{"compound": "MnNi₄Pt₄", "space_group": "I4/mmm, #139", "method": "r2SCAN", "field gradient Vzz (Mn) [×10²¹ V/m²]": 2.93, "field gradient's asymmetry (Mn)": 0.00, "quadrupole coupling size (Mn) [MHz]": 23.4, "highest NQR line (Mn) [MHz]": 7.02, "field gradient Vzz (Ni) [×10²¹ V/m²]": 2.29, "field gradient's asymmetry (Ni)": 0.67}
{"compound": "BaCr2(P2O7)2", "space_group": "P-1", "method": "r2SCAN+U", "rms displacement at 298 K (Ba, a) [Å]": 0.117, "rms displacement at 298 K (Ba, b) [Å]": 0.084, "rms displacement at 298 K (Ba, c) [Å]": 0.127, "rms displacement at 298 K (Cr, a) [Å]": 0.061, "rms displacement at 298 K (Cr, b) [Å]": 0.058, "rms displacement at 298 K (Cr, c) [Å]": 0.065}